Computed values

## RbMgNpBr6 in P-31c
r2SCAN+U results
centroid of the occupied Br 4p PDOS (E_VBM = 0): -2.45 eV